- BaNd₂S₄ [I4̄2d]: r2SCAN+rVV10 unit-cell volume 684.0 Å³, number of formula units Z 4
- PbGaSnH [P3m1]: PBEsol unit-cell volume 81.68 Å³, number of atoms in the cell 4, volume per atom 20.42 Å³